Formula  Space group  Functional  Total spin moment per formula unit [μB]
Sr3FeVO7  I4mm  PBE+U  0.00